First-principles data

AgNa2Cl3 (No. 164), with the lattice vectors of KNa2Cl3; r2SCAN; shear modulus (Hill average) 4.26 GPa; Young's modulus (Hill average) 11.84 GPa; elastic constant C11 29.86 GPa; elastic constant C12 13.50 GPa; elastic constant C13 9.86 GPa
Cd4MnPd5 (P4/mmm); HSE06 (remark: not the ground state); net moment 0.49 μB per atom